O3-sodium cobalt oxide (R-3m, No. 166)
functional: DFT-LDA
volume per atom: 9 Å³/atom

orthorhombic K2Ag2SnSe4 (Ibam, No. 72)
functional: r2SCAN meta-GGA
net magnetization: 0.0 Bohr magnetons per atom